Computed values

Task: estimate the r²SCAN+D3(BJ) result for a sheet of RhTeBr [P3m1] (2 layers).
Answer: cleavage energy 0.4 J/m2

Q: What does rVV10 give for a nanosheet of hafnium tantalum niobium sulfide (HfTaNb2S8) [C2/m, No. 12] (2 monolayers)?
A: The cleavage energy is 0.5 J/m2.

Q: What does r²SCAN+D3(BJ) give for a nanosheet of BrCa2FeO3 [P4/nmm, No. 129] (2 monolayers) (remark: not the ground state)?
A: The cleavage energy is 0.3 J/m2.

Q: What does r²SCAN+D3(BJ) give for a nanosheet of Nb2PtS4Se2 [C2/m, No. 12] (2 monolayers)?
A: The cleavage energy is 0.5 J/m2.

Task: estimate the r²SCAN+D3(BJ) result for a sheet of Hf2TiTe6 [C2/m] (1 layer).
Answer: cleavage energy 0.3 J/m2

Task: estimate the rVV10 result for a nanosheet of cobalt nickel oxide (Co3NiO8) [R-3m, No. 166] (1L).
Answer: cleavage energy 0.4 J/m2

Q: What does HSE06+D3 give for a sheet of InSbS3 [C2/m] (1 layer)?
A: The cleavage energy is 0.2 J/m2.

Q: What does HSE06+D3 give for a nanosheet of BiSiTe3 [R-3, No. 148] (2 monolayers)?
A: The cleavage energy is 0.2 J/m2.

Task: estimate the PET-OMat-S+D3(BJ) (machine-learned potential) result for a nanosheet of γ-BrH4N [P4/nmm, No. 129] (1L).
Answer: cleavage energy 0.3 J/m2

Task: estimate the rev-vdW-DF2 result for a sheet of MnRhCl6 [C2] (1 layer).
Answer: cleavage energy 0.2 J/m2